- ordered Hg0.5Zn0.5S [P3m1, No. 156]: LDA unit cell volume (4 atoms) 86.13 Å³, volume per atom 21.53 Å³
- Pb2ClF5 [I4mm]: PET-MAD-S 1.6 (machine-learned potential) unit cell volume (16 atoms) 395.4 Å³, volume per atom 24.71 Å³